Computed values

According to SevenNet-l3i5 (machine-learned potential), SrNi$_{2}$Zn$_{3}$ [#63] has a volume of 17.4 Å³/atom.
According to r²SCAN, NaY(CO$_{3}$)F$_{2}$ [#62] has a hole Frohlich coupling of 16.1 and a mean longitudinal polar phonon of 55 meV.
According to G0W0 from r²SCAN, Rb$_{3}$Al$_{2}$(NO$_{2}$)F$_{10}$ [#25] has a least direct gap by G0W0 from r2SCAN of 7.56 eV and an excess of the least direct gap over the band gap by G0W0 from r2SCAN of 0.03 eV.
According to r²SCAN, Hf$_{2}$ZrC$_{3}$ [#164] has a quadrupole coupling size (Zr) of 0.861 MHz and a highest NQR line (Zr) of 0.258 MHz.
According to r²SCAN, Pd$_{5}$Si [#8] has a mean Bader basin volume (Pd) of 15.5 Å³ and a mean Bader basin volume (Si) of 10.2 Å³.
According to HSE, Rb$_{3}$H$_{2}$(BH$_{4}$) [#36] has a computed least direct gap of 4.61 eV and a computed band gap with spin-orbit coupling of 4.51 eV.
According to r²SCAN+rVV10, C$_{16}$H$_{12}$CdN$_{10}$S$_{2}$ [#2] has an electron mass (at 4° from a) of 2.6 m_e and an electron mass (at 4° from b) of 6.8 m_e.
At the r²SCAN+rVV10 shifted to the HSE06 gap level, KNaGa2Br8 [R-3] shows a refractive index at long wavelengths of 1.80, an electronic permittivity of 3.25, a refractive index at 589 nm of 1.84, a birefringence at long wavelengths of 0.017, a birefringence at 589 nm of 0.019 and a Abbe number of 30.